r2SCAN+rVV10 predicts that C$_4$H$_4$N$_2$O$_2$ (Pbca) has an effective hole mass parallel to a of 2.5 m0, a hole effective mass along the c axis of 3.0 m0 and a hole effective mass along the b axis of 31 m0.
r2SCAN+U predicts that Ce2O2IBr (P4mm) has a m$_h$* (ab plane) of 9.4 m0.
r2SCAN+rVV10 predicts that CdClSbSe$_2$ (C2/m) has a hole effective mass along the b axis of 0.52 m0, a m* of holes at 6° from the a-axis of 0.75 m0 and a m$_h$ at 6° to the (001) plane normal of 3.8 m0.
r2SCAN+rVV10 gives C$_8$H$_{14}$CaN$_4$O$_8$S$_2$ (P-1) an effective mass of holes at 8° to the b-axis of 9.1 m0, an effective mass of holes at an angle of 19° to [1−11] of 12 m0 and an effective mass of holes at an angle of 24° to [10−1] of 16 m0.
DFT-r2SCAN gives F$_8$Li$_2$RbSn (P-1) an effective mass of holes at an angle of 5° to [1−10] of 9.9 m0 and an effective mass of holes at an angle of 9° to [110] of 21 m0.
DFT-r2SCAN gives MgN$_6$Re$_2$Sr$_3$ (P-3m1) a m$_h$* (ab plane) of 0.95 m0 and a hole effective mass along the c axis of 11 m0.
DFT-r2SCAN gives ordered SrZr$_{0.5}$Ti$_{0.5}$O$_3$ (I4/m) a m$_h$* (ab plane) of 3.0 m0 and a hole effective mass along the c axis of 1.3 m0.
DFT-r2SCAN gives Mg4PuN5 (I4/m) a m$_h$* (ab plane) of 1.9 m0 and a hole effective mass along the c axis of 4.3 m0.
r2SCAN+U+rVV10 predicts that TlNiIrCl6 (P312) has a m$_h$* (ab plane) of 4.2 m0 and a hole effective mass along the c axis of 2.8 m0.
DFT-r2SCAN gives Ba$_2$O$_{21}$Ta$_6$Te$_2$ (C2/m) an effective hole mass parallel to a of 2.0 m0 and a hole effective mass along the b axis of 4.9 m0.
DFT-r2SCAN gives Ba$_2$O$_6$RhTa (P6$_3$/mmc) a m$_h$* (ab plane) of 3.2 m0 and a hole effective mass along the c axis of 23 m0.
DFT-r2SCAN predicts that CaSnSr (Pnma) has an effective hole mass parallel to a of 0.24 m0, a hole effective mass along the b axis of 1.7 m0 and a hole effective mass along the c axis of 2.2 m0.
r2SCAN+rVV10 predicts that K$_2$SnSrTe$_4$ (I-42m) has a m$_h$* (ab plane) of 0.69 m0 and a hole effective mass along the c axis of 4.6 m0.
DFT-r2SCAN gives barium fluorapatite (Ba$_5$FO$_{12}$P$_3$) a hole effective mass along the c axis of 4.0 m0.
DFT-r2SCAN gives FO$_2$V (P1) an effective hole mass parallel to a of 1.7 m0.
DFT-r2SCAN gives AcAgCr$_2$O$_8$ (P-3m1) a m$_h$* (ab plane) of 4.6 m0 and a hole effective mass along the c axis of 11 m0.
r2SCAN+U gives BiInMn$_2$O$_6$ (R3) a m$_h$* (ab plane) of 0.70 m0 and a hole effective mass along the c axis of 1.0 m0.
r2SCAN+rVV10 gives C20H19N (P-1) an effective mass of holes at an angle of 17° to [110] of 3.0 m0.
r2SCAN+rVV10 gives Cs$_2$S$_2$SeSn (C2/m) a hole effective mass along the b axis of 0.82 m0, a hole mass 16° off the c-axis of 4.8 m0 and an effective hole mass along a direction tilted 16° from the normal to the b–c plane of 8.3 m0.
r2SCAN+rVV10 predicts that C$_{20}$H$_{24}$As$_2$Cl$_2$O$_4$S$_4$ (P-1) has an effective hole mass parallel to a of 6.9 m0, a hole mass 11° off the c-axis of 8.3 m0 and an effective hole mass at 2 degrees from the direction perpendicular to the a–c plane of 40 m0.
DFT-r2SCAN predicts that NaSnVO5 (C2/c) has a hole effective mass along the c axis of 2.7 m0, a hole effective mass along the b axis of 16 m0 and a hole effective mass along a* of 30 m0.
DFT-r2SCAN predicts that B$_3$LaO$_{10}$Sr$_4$ (Cm) has a hole effective mass along the b axis of 3.5 m0, an effective hole mass along a direction tilted 26° from the normal to the b–c plane of 3.9 m0 and a hole mass 26° off the c-axis of 19 m0.
DFT-r2SCAN predicts that LiLaBe2H8 (P-3) has a m$_h$* (ab plane) of 1.2 m0 and a hole effective mass along the c axis of 1.3 m0.
DFT-r2SCAN gives BaCdO$_8$S$_2$ (C2/m) a hole effective mass along the b axis of 2.2 m0, an effective hole mass along a direction tilted 5° from the normal to the b–c plane of 6.7 m0 and a hole mass 5° off the c-axis of 12 m0.